* zinc-blende GaAs [F-43m], Si on As's site next to a vacancy of As: hybrid DFT (HSE06) metastable (+/2+) CTL above the VBM 0.46 eV, metastable (+/2+) CTL below the CBM 0.89 eV, metastable (0/+) CTL above the VBM 0.11 eV, metastable donor ionization energy (0/+) 1.24 eV, metastable acceptor ionization energy (-/0) 1.15 eV, metastable (-/0) CTL below the CBM 0.20 eV
* FeBr2 [C2/m, No. 12]: r2SCAN+U+rVV10 shortest Fe–Br distance 2.63 angstrom